We ran r²SCAN on Ca2SiO4 [P21/c] and found that its electric field gradient (EFG) Vzz at silicon nuclei is 1.29 ×10²¹ V/m² and its asymmetry parameter of the electric field gradient at Si is 0.49.
We ran HSE on the Be_Pt defect in PtTe [R3̄m] (site fraction 1/14) and found that its mean density of states in a window of roughly ±0.4 eV centred on EF is 0.378 states/eV per atom.
We ran r2SCAN+rVV10 on Mo3Te5 [P-1] and found that its volume per atom is 26 Å³ per atom.
When CsAgZnCl₄ [P2₁/m] is calculated with HSE, the calculated bandgap is 4.5 eV.
When CoPtTeO6 [P42nm] is calculated with r2SCAN+U, the shear modulus of elasticity is 87.9 GPa, the Young's modulus is 232 GPa, the negative ratio of transverse to axial strain is 0.32, the calculated density is 8.05 g/cm^3, the bulk modulus is 208 GPa and the universal anisotropic index is 3.0.
When o-HfO₂ [Pca2₁] ((100) biaxial strain, ε = +1%) is calculated with GGA-PBEsol, the lowest optical-branch frequency at the BZ center (negative for an imaginary mode) is 115.5 cm^-1, the direction-averaged lattice contribution to the thermal conductivity at 300 K is 10.30 W/m-K and the average lattice thermal conductivity of the isotopically pure crystal at 300 K is 10.33 W/m-K. Experimentally, unstrained HfO2 (phase not stated) has a thermal conductivity of 1.67 W/(m K) (311 K).
When Sr2FeTiO6 [Fm-3m] is calculated with r²SCAN, the magnetic moment per atom is 0.0 μB/atom.
When γ-InSe [R3m] is calculated with r2SCAN+rVV10 and r2SCAN, the maximum squared thickness-shear coupling factor is 0.2 %, the maximum e31,f is 0.04 C/m2 and the max. energy harvesting FoM is 0 GPa.
When RbLuMgSe₃ [Cmcm] is calculated with HSE, the calculated direct band gap is 3.46 eV, the bandgap calculated with spin–orbit coupling (SOC) is 3.22 eV and the calculated direct gap Eg,dir with spin-orbit coupling included is 3.31 eV.
When the (100) surface of K₂CN₂ [C2/m] (10.9 Å thick) is calculated with r²SCAN, the surface ionization potential (IP) is 3.4 eV.
We ran HSE06+D3(BJ) on ZnSiN₂ [R3m] (at a pressure of 10 GPa) and found that its calculated bandgap is 2.2 eV.
When SrIr₂P₂ [P3₂21] is calculated with r²SCAN, the Bader partial charge averaged over Sr sites is 1.44 e, the Bader partial charge averaged over Ir sites is -0.50 e and the Bader partial charge averaged over P sites is -0.22 e.
We ran r²SCAN on Ta₄Nb₂W₅ [P1̄] and found that its interband imaginary permittivity ε″ at 3 eV is 19 and its interband imaginary permittivity ε″ at 5 eV is 19.
When AuNO₂F₆ [P2/m] (at a pressure of 1 GPa) is calculated with rVV10, the lowest optical-branch frequency at the BZ center (negative for an imaginary mode) is 31.98 cm^-1.
We ran r2SCAN+rVV10 on AgAl₄Se₇ [Pmn2₁] and found that its calculated bandgap is 0.1 eV.
When Cs₃NaHg₂F₈ [P3̄m1] is calculated with r²SCAN, the calculated bandgap is 3.4 eV.
When Y2TiPt4Si3 [P-4m2] is calculated with r²SCAN, the Fermi-level density of states is 0.75 per eV per atom.
When Ca2AgGaF8 [Cmmm] is calculated with r²SCAN, the minimum gallium–fluorine bond distance d_min is 1.88 Å, the minimum silver–fluorine bond distance d_min is 2.20 Å and the minimum calcium–fluorine bond distance d_min is 2.23 Å.
We ran HSE on tolovkite (IrSbS) [P213] and found that its calculated bandgap is 2.2 eV.
When SnO₂–SiO₂ glass (78 mol% SnO₂, 22 mol% SiO₂) is calculated with r2SCAN+rVV10 (remark: a learned potential made the glass; this method failed its lab check; its conductivities tend to be low), the AF thermal conductivity at 300 K is 0.674 W/m-K and the Dth at 300 K is 0.293 mm²/s.
We ran r²SCAN on NaLaMgPoO₆ [P2₁/m] and found that its electric field gradient (EFG) Vzz at polonium nuclei is -5.94 ×10²¹ V/m² and its asymmetry parameter of the electric field gradient at Po is 0.26.
We ran HSE on Sc4InC2Pb [P-6m2] (remark: without LO-TO splitting) and found that its highest optical phonon frequency at Γ is 572 cm^-1.
We ran r²SCAN on PbS [Pm3̄m] and found that its Bader volume averaged over Pb sites is 22.8 Å³ and its Bader volume averaged over S sites is 25.3 Å³.
When murdochite-type Mg₆MnO₈ (at a temperature of 600 K) is calculated with r2SCAN+U, the phonon frequency below which 50% of the heat is carried for a grain size of 100 nm is 152 cm^-1 and the phonon frequency below which 90% of the heat is carried for a grain size of 100 nm is 460 cm^-1.
When GaAl₃Sb₄ [Pmn2₁] is calculated with HSE06+D3, the E_f is -0.2 eV atom⁻¹.
When SrPtO₃ [Cmcm] (at a temperature of 300 K) is calculated with r²SCAN, the 50% thermal conductivity accumulation frequency is 98 cm^-1 and the 90% thermal conductivity accumulation frequency is 223 cm^-1.
When Hf₂V₃Mn [R3̄m] is calculated with r²SCAN, the magnetic polarization J is 0.20 T and the spin polarization at the Fermi level is -66 %.
When Ti₂Cr₃Ge₄ [Pnma] is calculated with r²SCAN, the magnetic moment per atom is 0.0 μB/atom.
We ran r²SCAN on GeTiO₃ [P4mm] (at the lattice parameters of GeZrO₃) and found that its onset energy of strong light absorption (abs. coeff. 10/μm) is 3.090 eV, its spectral reflectance at 589 nm is 19.17 %, its index of refraction at 589 nm is 2.558, its k (589 nm) is 0.000, its index of refraction at 193 nm is 2.627 and its k (193 nm) is 1.648.
We ran r2SCAN+rVV10 on MgSe₂O₆F₂ [P3̄] and found that its electric field gradient (EFG) Vzz at magnesium nuclei is -0.039 ×10²¹ V/m², its asymmetry parameter of the electric field gradient at Mg is 0.00, its magnitude of CQ(Mg) is 0.187 MHz, its highest pure quadrupole resonance frequency of magnesium is 0.056 MHz, its electric field gradient (EFG) Vzz at selenium nuclei is 16.0 ×10²¹ V/m² and its asymmetry parameter of the electric field gradient at Se is 0.00.
When LaZrAs2 [R-3m] is calculated with r²SCAN, the La 5d orbital occupancy per atom is 2.1, the La 4f orbital occupancy per atom is 0.2, the centre of gravity of the occupied La 4f states with respect to the Fermi energy is -1.96 eV, the Zr 4d orbital occupancy per atom is 2.8, the centre of gravity of the occupied Zr 4d states with respect to the Fermi energy is -2.95 eV and the As 4s orbital occupancy per atom is 1.5.
We ran r²SCAN on Zr₅InSb₂ [I4/mcm] and found that its N(EF) including spin-orbit coupling is 0.56 per eV per atom.